{"formula": "Rh(111) on Hf-ended SrHfO3(101) (orthorhombic perovskite structure)", "xc": "r²SCAN+rVV10", "remark": "this method failed a lab check: a work of adhesion's change between two substrates", "work of interfacial separation per unit area [J m⁻²]": 1.67, "work of adhesion Wad (at most 2γ_metal) [J m⁻²]": 1.67, "equilibrium contact angle [°]": 112}